First-principles data

## LaEu<sub>3</sub>Pd<sub>4</sub> (Im-3m, #229)
DFT-r2SCAN results
atomic volume: 23.6 Å^3/atom

## TiWC (R3m, #160)
DFT-PBE results
atomic volume: 12.8 Å^3/atom

## ScInAlN<sub>3</sub> (P3m1, #156)
DFT-r2SCAN results
atomic volume: 10.8 Å^3/atom

## MoCr<sub>2</sub>Si<sub>6</sub> (I4/mmm, #139)
DFT-r2SCAN results
atomic volume: 12.2 Å^3/atom

## Sr4SbCl5 (Immm)
r2SCAN+rVV10 results
atomic volume: 32.0 Å^3/atom

## TiV2Cl6 (P-31c)
r2SCAN+U+rVV10 results
atomic volume: 22.1 Å^3/atom

## PdHgPb (F-43m, #216)
DFT-r2SCAN results
atomic volume: 23.7 Å^3/atom

## Ni5CuGaTe2 (I4mm)
DFT-r2SCAN results
atomic volume: 15.0 Å^3/atom

## Cs<sub>5</sub>Cd<sub>2</sub>Tl<sub>11</sub> (Cm, #8)
r2SCAN+rVV10 results
atomic volume: 38.0 Å^3/atom

## W2NiB2 (Immm)
DFT-r2SCAN results
atomic volume: 10.2 Å^3/atom

## joséite-B (Bi<sub>4</sub>Te<sub>2</sub>S)
r2SCAN+D4 results
atomic volume: 33.0 Å^3/atom

## Bi<sub>2</sub>CuBr<sub>3</sub> (C2/m, #12)
vdW-DF-cx results
atomic volume: 30.3 Å^3/atom